Computed values

formula	method	remark	result
monolayer SnS on V(110)	r²SCAN+rVV10	the sheet didn't stay whole	unrelaxed work of adhesion 5.47 J m-2; contact work function 5.03 eV; sheet-induced vacuum level shift -0.819 eV
monolayer MoTe2 on Cd(0001)	r²SCAN+rVV10	-	unrelaxed work of adhesion 0.468 J m-2; interface distance d 3.41 Å; contact work function 3.89 eV; sheet-induced vacuum level shift 0.166 eV
Co (0001)/1L-PtSe2 junction	r²SCAN+rVV10	-	unrelaxed work of adhesion 1.50 J m-2; interface distance d 2.22 Å; contact work function 5.10 eV; sheet-induced vacuum level shift -0.113 eV
monolayer phosphorene on Au(110)	r²SCAN+rVV10	-	unrelaxed work of adhesion 1.16 J m-2; interface distance d 2.40 Å; contact work function 5.05 eV; sheet-induced vacuum level shift -0.477 eV
Co (10-10)/1L-Bi2Se3 junction	r²SCAN+rVV10	the sheet didn't stay whole	unrelaxed work of adhesion 2.878 J m-2; interface distance d 1.989 Å; contact work function 4.817 eV; sheet-induced vacuum level shift 0.141 eV
HfN (100)/1L-WS2 junction	r²SCAN+rVV10	-	unrelaxed work of adhesion 1.16 J m-2; interface distance d 2.83 Å; contact work function 2.27 eV; sheet-induced vacuum level shift 1.88 eV
Pd (110)/1L-α-In2Se3 (octahedral In down) junction	r²SCAN+rVV10	-	unrelaxed work of adhesion 1.856 J m-2; interface distance d 1.852 Å; contact work function 4.801 eV; sheet-induced vacuum level shift -0.691 eV
Sc (0001)/1L-WSe2 junction	r²SCAN+rVV10	the sheet didn't stay whole	unrelaxed work of adhesion 2.00 J m-2; interface distance d 2.00 Å; contact work function 3.69 eV; sheet-induced vacuum level shift 0.316 eV
Mo (111)/1L-Sb2Te3 junction	r²SCAN+rVV10	-	unrelaxed work of adhesion 2.414 J m-2; interface distance d 1.774 Å; contact work function 3.990 eV; sheet-induced vacuum level shift 0.164 eV
Mg (10-10)/1L-InSe junction	r²SCAN+rVV10	-	unrelaxed work of adhesion 0.416 J m-2; interface distance d 2.61 Å; contact work function 3.78 eV
monolayer MoTe2 on Ag(100)	r²SCAN+rVV10	-	unrelaxed work of adhesion 0.768 J m-2; interface distance d 2.80 Å; contact work function 4.36 eV
monolayer SnS on Pt3Sn(111)	r²SCAN+rVV10	the sheet didn't stay whole	unrelaxed work of adhesion 1.846 J m-2; interface distance d 2.455 Å; contact work function 5.211 eV; sheet-induced vacuum level shift -0.978 eV
ZrTe2/1L-Sb2Te3 junction	r²SCAN+rVV10	-	unrelaxed work of adhesion 0.257 J m-2; interface distance d 3.54 Å; contact work function 5.02 eV; sheet-induced vacuum level shift -0.141 eV
W (111)/1L-Sb2Te3 junction	r²SCAN+rVV10	the sheet didn't stay whole	unrelaxed work of adhesion 4.137 J m-2; interface distance d 1.687 Å; contact work function 4.221 eV; sheet-induced vacuum level shift 0.384 eV
Re (0001)/1L-ZrSe2 junction	r²SCAN+rVV10	-	unrelaxed work of adhesion 1.493 J m-2; interface distance d 2.405 Å; contact work function 4.973 eV
Cu (110)/1L-GeSe junction	r²SCAN+rVV10	the sheet didn't stay whole	unrelaxed work of adhesion 1.90 J m-2; interface distance d 2.01 Å; contact work function 4.50 eV
Ti (11-20)/1L-ZrS3 junction	r²SCAN+rVV10	the sheet didn't stay whole	unrelaxed work of adhesion 6.389 J m-2; interface distance d 1.529 Å; contact work function 3.299 eV; sheet-induced vacuum level shift 1.299 eV
NiTe2/1L-MoTe2 junction	r²SCAN+rVV10	-	unrelaxed work of adhesion 0.306 J m-2; interface distance d 3.64 Å; contact work function 4.66 eV; sheet-induced vacuum level shift -0.231 eV
monolayer MoTe2 on Ti(11-20)	r²SCAN+rVV10	the sheet didn't stay whole	unrelaxed work of adhesion 2.599 J m-2; interface distance d 2.124 Å; contact work function 3.268 eV; sheet-induced vacuum level shift 1.216 eV
Hf (10-10)/1L-SnS2 junction	r²SCAN+rVV10	the sheet didn't stay whole	unrelaxed work of adhesion 8.861 J m-2; interface distance d 1.158 Å; contact work function 3.923 eV; sheet-induced vacuum level shift 2.086 eV
Td-MoTe2/1L-PtSe2 junction	r²SCAN+rVV10	-	unrelaxed work of adhesion 0.261 J m-2; interface distance d 3.39 Å; contact work function 4.78 eV; sheet-induced vacuum level shift 0.167 eV
Pd (111)/1L-antimonene junction	r²SCAN+rVV10	-	unrelaxed work of adhesion 2.051 J m-2; interface distance d 2.257 Å; contact work function 5.360 eV; sheet-induced vacuum level shift -0.826 eV
Pt (111)/1L-ZrNCl junction	r²SCAN+rVV10	-	unrelaxed work of adhesion 0.422 J m-2; interface distance d 3.16 Å; contact work function 5.84 eV; sheet-induced vacuum level shift -0.661 eV
Y (0001)/1L-PtSe2 junction	r²SCAN+rVV10	the sheet didn't stay whole	unrelaxed work of adhesion 2.99 J m-2; interface distance d 1.90 Å; contact work function 3.32 eV; sheet-induced vacuum level shift 1.53 eV
monolayer HfSe2 on Ca2N	r²SCAN+rVV10	-	unrelaxed work of adhesion 1.749 J m-2; interface distance d 2.515 Å; contact work function 3.574 eV; sheet-induced vacuum level shift 1.119 eV